HSE06 run on MgZnNa4Si2Se8 [Amm2] finished: unit-cell volume = 860.1 Å³, number of atoms in the cell = 32, volume per atom = 26.88 Å³
HSE06 run on CsMn4SbS3 [Cmcm] finished: unit cell volume (36 atoms) = 1173 Å³
PET-MAD-S 1.6 (machine-learned potential) run on C5Si7 [P3m1] finished: volume of the conventional unit cell = 139.6 Å³, number of formula units Z = 1
r²SCAN run on Sc4C [#164] finished: unit cell volume (5 atoms) = 105.1 Å³, volume per atom = 21.02 Å³
optB88-vdW run on PtSe [R3m] finished: cell volume V (hexagonal axes) = 361.9 Å³, number of atoms in the cell = 18, volume per atom = 20.10 Å³
r²SCAN+rVV10 run on La2TeS2 [#71] finished: cell volume (Z = 2) = 357.0 Å³
r²SCAN run on La8In2Al [C2/m] finished: unit cell volume = 728.9 Å³, number of atoms in the cell = 22, volume per atom = 33.13 Å³
r²SCAN+D3(BJ)+SOC run on La2O3 [#60] finished: volume of the unit cell = 341.8 Å³, number of formula units Z = 4, volume per atom = 17.09 Å³
HSE06 run on RbTlI2Br2 [#52] finished: unit-cell volume (24 atoms) = 1121 Å³
r²SCAN+SOC run on SrCu4P2 [#166] finished: unit cell volume (hexagonal axes) = 328.1 Å³, number of formula units Z = 3, volume per atom = 15.63 Å³
GGA-PBEsol run on AgGaS2 [#12] (remark: doubtful: it relaxed to a cell whose proportions differ from the given one's by over 8%) finished: volume of the unit cell = 159.8 Å³, number of atoms in the cell = 8, volume per atom = 19.97 Å³
GGA-PBEsol run on Tl2MnGeTe4 [I-42m] finished: cell volume V = 469.8 Å³, number of atoms in the cell = 16
HSE06 run on Ca2Au2AsBi [#156] finished: unit cell volume (Z = 1) = 146.5 Å³
r²SCAN run on Fe5CoB2 [#38] finished: unit cell volume (16 atoms) = 159.0 Å³
r²SCAN run on Ag2HgAl2Se5 [#5] finished: conventional cell volume = 510.4 Å³, number of atoms in the cell = 20, volume per atom = 25.52 Å³
LAK run on Cu2ZrP2 [P-3m1] finished: cell volume (Z = 1) = 79.75 Å³, volume per atom = 15.95 Å³
GGA-PBEsol run on NbMoN2 [#164] finished: unit-cell volume (Z = 1) = 40.65 Å³, volume per atom = 10.16 Å³
MACE-MPA-0 (machine-learned potential) run on Ta2NiRh3 [C2] finished: unit cell volume = 179.3 Å³, number of formula units Z = 2
r²SCAN run on Ca2AmNbO6 [Pc] finished: unit-cell volume = 267.2 Å³, number of formula units Z = 2, volume per atom = 13.36 Å³
r²SCAN run on half-Heusler YPdSb [F-43m] finished: unit-cell volume (12 atoms) = 284.5 Å³
PET-OMat-S (machine-learned potential) run on TaMnP [#129] finished: unit-cell volume = 79.75 Å³, number of formula units Z = 2
r²SCANh run on Cs2HgSn3S8 [#19] finished: conventional cell volume (Z = 4) = 1797 Å³
LDA run on CrFePd6 [#107] (remark: doubtful: the run may have ended in a false, metastable or unconverged electronic or spin state) finished: unit-cell volume (16 atoms) = 215.1 Å³, volume per atom = 13.44 Å³
optPBE-vdW run on SnGe2Pb2 [#44] finished: cell volume V (20 atoms) = 687.5 Å³, volume per atom = 34.37 Å³